Calculated properties

- Sr2Cu5Au12 [R-3m]: r²SCAN Cu 3d electron count per atom (filled states) 9.8, occupied Cu 3d band centre relative to EF -2.54 eV, Au 5d electron count per atom (filled states) 9.8, occupied Au 5d band centre relative to EF -4.64 eV
- Ba2MgAu4In3 [P-4m2]: r²SCAN In 5p electron count per atom (filled states) 2.6, occupied In 5p band centre relative to EF -2.54 eV